{"formula": "orthorhombic La1 Sn1", "sg": "Cmmm, no. 65", "xc": "r²SCAN", "interband ε2 (3 eV)": 14, "interband ε2 (5 eV)": 7.5}
{"formula": "tetragonal Nb1 Pd2 Rh1", "sg": "I4/mmm, no. 139", "xc": "r²SCAN", "field gradient Vzz (Pd) [×10²¹ V/m²]": 3.12, "field gradient's asymmetry (Pd)": 0.00, "quadrupole coupling size (Pd) [MHz]": 49.8, "highest NQR line (Pd) [MHz]": 14.9}